Crystal  Symmetry  Method  Bandwidth of spin-wave excitations [meV]
TiMnP  Pnma  r2SCAN  389